V2O3F (Amm2) was studied in r²SCAN+U shifted to the HSE06 gap, where its n(0) equals 2.49, its high-frequency dielectric constant equals 6.20, its real part of the complex refractive index at 589 nm equals 3.22, its long-wavelength refractive-index anisotropy equals 0.205, its birefringence at a wavelength of 589 nm equals 0.420 and its energy at which direct absorption first reaches 1 per micrometre equals 2.12 eV.
BiInO3 (bismuth indate) (Pna21) was studied in r²SCAN, where its electron polaron level below the CBM equals 1.84 eV, its self-trapping energy EST for electrons equals 0.51 eV and its depth of the small electron polaron state localised on bismuth equals 1.84 eV.
Within HSE06, GeNpO5Tl (C2/c) is found to have a computed VBM–CBM gap of 2.56 eV.
InZrSe2 (C2/m) was studied in r²SCAN+rVV10, where its average volume per atom equals 26.0 Å^3/atom.
Within r²SCAN+DMFT at 600 K with a fixed double counting, Ba2CoCu2N2 (Cmce) (double counting: fixed, bands: r2scan, kelvin: 600) is found to have a share of the density of states projected onto magnetic ions at the poorer gap edge in dynamical mean-field theory (0 if there is no gap or a wide band sets it) of 0.00 %.
A neutral magnesium-site vacancy in AlLiMgS3 (Cc) (Mg-rich growth conditions) was studied in r²SCAN, where its defect formation enthalpy ΔHf equals 6.33 eV.
Within r²SCAN+rVV10, Ba4PSb (C2/c) is found to have a Ba–P nearest-neighbor distance of 3.27 Å and a Ba–Sb nearest-neighbor distance of 3.56 Å.
Within r²SCAN+rVV10, O4SbTiTl (P21/m) is found to have a computed minimum direct band gap of 3.49 eV and a computed band-gap energy (incl. SOC) of 3.28 eV.
Within PBEsol+DMFT, a neutral fluorine-site vacancy (site 1 of 3) in AgCu4F8 (C2/m) (26-site supercell) is found to have a largest screened d-shell local moment in the paramagnetic phase of 0.977 Bohr magnetons and a largest instantaneous d-electron local moment of 0.991 Bohr magnetons.
Within r²SCAN+rVV10, MoS2 (P-6m2) is found to have an E_above_hull of 25 meV/atom, a cohesive energy of 5.02 eV/atom and a crystallographic density Dx of 4.48 g/cc. In experiments on MoS2 (P63/mmc), the cohesive energy is 5.13 eV per atom (heats of formation). In experiments on MoS2 (hexagonal, molybdenite, P63/mmc), the density is 5.06 g/cm³ (288 K).
AuCu5 (P4/mmm) was studied in r²SCAN, where its volume-specific absorption cross-section σ_abs/V of a small sphere in H₂O (400–700 nm) equals 27 μm²/μm³ and its volume-specific absorption cross-section σ_abs/V of a small sphere in H₂O (700–1350 nm) equals 1.7 μm²/μm³.
CoO5Te2 (Pnma) was studied in r²SCAN+U, where its E_form equals -1.22 eV/atom.
Within r²SCAN+U, BaLa2NiO5(010) surface (Immm) (top layer 2 O, then BaLa2NiO) is found to have a shift of the outer O atoms toward the vacuum, relative to the slab midplane of -0.62 Å.
NiSbSe (Pmn21) was studied in PBEsol, where its E_form equals -0.34 eV/atom.
Ca4N5Np (I4/m) was studied in r²SCAN shifted to the HSE06 gap + spin-orbit coupling, where its ordinary refractive index at 589 nm equals 2.71 and its refractive index at 589 nm for light polarized along c equals 2.73.
Within BEEF-vdW, K2NaP (Fm-3m) (remark: without LO-TO splitting) is found to have an ω_max(Γ) of 160 cm-1.